DFT results

Task: estimate the MACE-MPA-0 (machine-learned potential) result for Fe7Si2O12 [C2/c, #15] (remark: doubtful).
Answer: lowest optical phonon at the zone centre (negative if imaginary) 74.52 cm⁻¹

Q: What does r2SCAN+U+rVV10 give for Cr4O5F2 [C222_1, #20]?
A: The barrier to sliding is 1.56 meV/Å².

Task: estimate the r2SCAN+rVV10 result for Tl2NdTbSe4 [P2/m].
Answer: mean Bader charge (Tl) 0.57 e, mean Bader charge (Nd) 1.86 e, mean Bader charge (Tb) 1.87 e and mean Bader charge (Se) -1.22 e

Q: What does PBE0 give for Lu2Te3 [R-3m, #166]?
A: The calculated smallest direct gap is 2.915 eV and the median energy of the optical transitions is 5.440 eV.

Q: What does r2SCAN+U give for LiIn2VCl6 [R-3m, #166]?
A: The energy above hull is 80 meV/atom and the density is 3.47 g/cm³.

Task: estimate the DFT-r2SCAN result for Y3AlN2 [P6_3/mmc, #194].
Answer: reflectance (450 nm) 30 %, reflectance (550 nm) 37 %, reflectance (633 nm) 51 % and reflectance (650 nm) 52 %

Q: What does DFT-r2SCAN give for Sr2PtGa3 [Pmm2, #25]?
A: The wavelength (dip in reflectance) is 400 nm and the reflectance (dip in reflectance) is 32 %.

Task: estimate the DFT-r2SCAN result for Li2SrSiTe4 [I-42m, #121].
Answer: density 4.39 g/cm³, energy above competing phases -4 meV/atom and cohesive energy 3.34 eV/atom

Q: What does r2SCAN+rVV10 give for the cubic GaAs(100)/monoclinic Ba2ZnO3(001) interface?
A: The work of separation is 1.09 J/m², the shortest distance across is 1.84 Å and the interface dipole is 2.29 eV.

Q: What does DFT-r2SCAN give for CoNi2Zn [Pmmm]?
A: The quadrupole coupling size (Ni) is 8.30 MHz, the highest NQR line (Ni) is 4.47 MHz, the field gradient Vzz (Zn) is 2.42 ×10²¹ V/m², the field gradient's asymmetry (Zn) is 0.02, the quadrupole coupling size (Zn) is 7.14 MHz and the highest NQR line (Zn) is 2.14 MHz.

Q: What does r2SCAN and r2SCAN+rVV10 give for Ag2TeSeS2 [Cc, #9]?
A: The static permittivity is 15.

Task: estimate the DFT-r2SCAN result for LaFeAl11 [C2/m].
Answer: states at the Fermi level per eV per atom of its element (La 5d) 0.55, states at the Fermi level per eV per atom of its element (La 4f) 0.14, states at the Fermi level per eV per atom of its element (Fe 3d) 0.94 and states at the Fermi level per eV per atom of its element (Al 3p) 0.21